DFT (PBEsol) gives Pt₃CaB [P4mm] (in the LaPt₃B lattice) a resistivity times mean free path, ρλ (along c) of 12.51 10⁻¹⁶ Ω m².

r2SCAN meta-GGA gives NbTaSc₂Ge₂ [P4̄m2] a resistivity times mean free path, ρλ (along c) of 11.66 10⁻¹⁶ Ω m².